DFT results

- TiHfCSe (space group P63mc): r2SCAN E_hull 12 meV/atom, cohesion energy 6.55 eV atom⁻¹, total density of states (TDOS) at EF 0.24 per eV per atom, bare electronic specific heat coefficient γ 2.24 mJ/(mol K²), density 8.97 g/cc, E_form (SOC) -1.250 eV atom⁻¹
- Y3CeN4 (space group P2/c): r2SCAN E_hull 11 meV/atom, cohesion energy 6.32 eV atom⁻¹, total density of states (TDOS) at EF 0.39 per eV per atom, bare electronic specific heat coefficient γ 7.44 mJ/(mol K²), density 6.38 g/cc
- RhMn2Te6 (space group P-31m): r2SCAN+rVV10 E_hull 26 meV/atom, cohesion energy 3.49 eV atom⁻¹, total density of states (TDOS) at EF 0.25 per eV per atom, bare electronic specific heat coefficient γ 5.31 mJ/(mol K²), density 7.03 g/cc, E_form (SOC) -0.408 eV atom⁻¹
- Rh2MgCa2 (space group P4/mbm): r2SCAN E_hull 43 meV/atom, cohesion energy 3.73 eV atom⁻¹, total density of states (TDOS) at EF 0.31 per eV per atom, bare electronic specific heat coefficient γ 3.60 mJ/(mol K²), density 4.86 g/cc
- AlSrBa (space group Cmcm): r2SCAN E_hull 57 meV/atom, cohesion energy 2.60 eV atom⁻¹, total density of states (TDOS) at EF 0.94 per eV per atom, bare electronic specific heat coefficient γ 6.66 mJ/(mol K²), density 3.12 g/cc
- Co2Nb2Ti3 (space group C2/m): r2SCAN E_hull 123 meV/atom, cohesion energy 5.31 eV atom⁻¹, total density of states (TDOS) at EF 0.61 per eV per atom, bare electronic specific heat coefficient γ 10.08 mJ/(mol K²), density 6.90 g/cc
- AlZnMg14 (space group P-6m2): r2SCAN E_hull 29 meV/atom, cohesion energy 1.80 eV atom⁻¹, total density of states (TDOS) at EF 0.36 per eV per atom, bare electronic specific heat coefficient γ 13.8 mJ/(mol K²), density 2.10 g/cc
- AuPt2Rh (space group R-3m): r2SCAN E_hull 48 meV/atom, cohesion energy 5.03 eV atom⁻¹, total density of states (TDOS) at EF 0.96 per eV per atom, bare electronic specific heat coefficient γ 9.04 mJ/(mol K²), density 18.39 g/cc, E_form (SOC) 0.023 eV atom⁻¹
- Zr6C4As (space group Cmcm): r2SCAN E_hull 0.0 meV/atom, cohesion energy 7.20 eV atom⁻¹, total density of states (TDOS) at EF 0.18 per eV per atom, bare electronic specific heat coefficient γ 4.5 mJ/(mol K²), density 6.68 g/cc
- Ag2CrO2 (space group P-3m1): r2SCAN E_hull 8 meV/atom, cohesion energy 4.31 eV atom⁻¹, total density of states (TDOS) at EF 0.34 per eV per atom, bare electronic specific heat coefficient γ 4.05 mJ/(mol K²), density 7.64 g/cc
- RhRuPuLi (space group F-43m): r2SCAN E_hull 52 meV/atom, cohesion energy 4.42 eV atom⁻¹, total density of states (TDOS) at EF 0.86 per eV per atom, bare electronic specific heat coefficient γ 8.16 mJ/(mol K²), density 12.04 g/cc, E_form (SOC) -0.328 eV atom⁻¹
- YMo2Al4 (space group I4/mmm): r2SCAN E_hull 9 meV/atom, cohesion energy 4.67 eV atom⁻¹, total density of states (TDOS) at EF 0.45 per eV per atom, bare electronic specific heat coefficient γ 7.35 mJ/(mol K²), density 5.36 g/cc
- La3Ag2Zn2Si4 (space group Immm): r2SCAN E_hull 46 meV/atom, cohesion energy 4.15 eV atom⁻¹, total density of states (TDOS) at EF 0.41 per eV per atom, bare electronic specific heat coefficient γ 10.7 mJ/(mol K²), density 6.20 g/cc
- SnGa2Sr3Si (space group Imm2): r2SCAN E_hull 23 meV/atom, cohesion energy 3.35 eV atom⁻¹, total density of states (TDOS) at EF 0.28 per eV per atom, bare electronic specific heat coefficient γ 4.62 mJ/(mol K²), density 4.50 g/cc, E_form (SOC) -0.636 eV atom⁻¹
- Sr3LaIn2 (space group Pmc21): r2SCAN E_hull 45 meV/atom, cohesion energy 2.77 eV atom⁻¹, total density of states (TDOS) at EF 1.10 per eV per atom, bare electronic specific heat coefficient γ 15.60 mJ/(mol K²), density 4.68 g/cc
- Ca2MgPd2Ga5 (space group P4/mbm): r2SCAN E_hull 107 meV/atom, cohesion energy 3.37 eV atom⁻¹, total density of states (TDOS) at EF 0.34 per eV per atom, bare electronic specific heat coefficient γ 8.0 mJ/(mol K²), density 5.85 g/cc
- Au2PtBa3 (space group Cmmm): r2SCAN E_hull 33 meV/atom, cohesion energy 3.90 eV atom⁻¹, total density of states (TDOS) at EF 0.55 per eV per atom, bare electronic specific heat coefficient γ 7.80 mJ/(mol K²), density 9.15 g/cc, E_form (SOC) -0.753 eV atom⁻¹
- Ti3NSe (space group Cmcm): r2SCAN E_hull 45 meV/atom, cohesion energy 5.62 eV atom⁻¹, total density of states (TDOS) at EF 0.71 per eV per atom, bare electronic specific heat coefficient γ 8.35 mJ/(mol K²), density 5.86 g/cc
- Ca3AgGa3 (space group C2/m): r2SCAN E_hull 29 meV/atom, cohesion energy 2.99 eV atom⁻¹, total density of states (TDOS) at EF 0.70 per eV per atom, bare electronic specific heat coefficient γ 11.55 mJ/(mol K²), density 4.24 g/cc
- AlIrV6 (space group Amm2): r2SCAN E_hull 81 meV/atom, cohesion energy 5.18 eV atom⁻¹, total density of states (TDOS) at EF 0.41 per eV per atom, bare electronic specific heat coefficient γ 7.68 mJ/(mol K²), density 8.12 g/cc, E_form (SOC) -0.343 eV atom⁻¹
- Al2C (space group P-3m1): r2SCAN E_hull 118 meV/atom, cohesion energy 4.99 eV atom⁻¹, total density of states (TDOS) at EF 0.14 per eV per atom, bare electronic specific heat coefficient γ 0.96 mJ/(mol K²), density 2.98 g/cc
- GaRh3Sc2 (space group P-3m1): r2SCAN E_hull 15 meV/atom, cohesion energy 5.57 eV atom⁻¹, total density of states (TDOS) at EF 0.15 per eV per atom, bare electronic specific heat coefficient γ 2.10 mJ/(mol K²), density 8.44 g/cc
- KHg(SO4)2 (space group P-3): r2SCAN E_hull 90 meV/atom, cohesion energy 3.80 eV atom⁻¹, total density of states (TDOS) at EF 0.46 per eV per atom, bare electronic specific heat coefficient γ 13.1 mJ/(mol K²), density 4.10 g/cc, E_form (SOC) -1.305 eV atom⁻¹
- Pt5PdV2 (space group Pbam): r2SCAN E_hull 7 meV/atom, cohesion energy 5.72 eV atom⁻¹, total density of states (TDOS) at EF 0.91 per eV per atom, bare electronic specific heat coefficient γ 17.28 mJ/(mol K²), density 16.64 g/cc, E_form (SOC) -0.477 eV atom⁻¹